First-principles data

At the DFT (r2SCAN) level, HfNbMo (space group I4mm) (remark: elastically unstable) shows a density of 11.1 g/cm³.
According to r²SCAN+rVV10, Ga$_8$Sb$_{18}$Te$_{74}$ glass (at.%) (remark: a learned potential made the glass) has a density of 5.748 g/cm³, a Young's modulus of 21.262 GPa, a mean coordination of 2.653, a mean bond length of 2.829 Å and a formation energy of -0.022 eV/atom.
At the DFT (r2SCAN) level, Li3NbO3 (space group P3) shows a density of 4.21 g/cm³, an energy above competing phases of 71 meV/atom and a cohesive energy of 5.08 eV/atom.
At the DFT (r2SCAN) level, tetragonal Sn$_3$O$_4$ (space group P4$_2$/mbc) shows a density of 5.95 g/cm³ and a cohesive energy of 4.59 eV/atom.
At the DFT (r2SCAN) level, rhombohedral Mo$_2$CGe (space group R3m) shows a density of 8.694 g/cm³, a mean distance to the nearest neighbour of 2.269 Å, a lattice constant a of 3.106 Å, a lattice constant c of 18.96 Å and a mean distance from the Mo site to its 3 nearest neighbours of 2.130 Å.
According to r²SCAN+rVV10, ZrO$_2$-GeO$_2$-HfO$_2$ glass (molar ratio 44:37:19) (remark: a learned potential made the glass) has a density of 5.722 g/cm³, a Young's modulus of 102.605 GPa, a mean coordination of the cations of 5.595, a mean bond length of 2.026 Å and a formation energy of -2.947 eV/atom.
At the DFT (r2SCAN) level, tetragonal MgMnO$_2$ (space group P4/mmm) (remark: not the ground state) shows a density of 4.506 g/cm³, a mean distance to the nearest neighbour of 2.169 Å, a lattice constant a of 3.074 Å, a lattice constant c of 4.339 Å and a mean distance from the Mn site to its 4 nearest neighbours of 2.171 Å.
At the DFT (r2SCAN) level, tetragonal SrCaAgF$_5$ (space group P4/nmm) shows a density of 4.73 g/cm³, an energy above competing phases of 35 meV/atom and a cohesive energy of 4.83 eV/atom.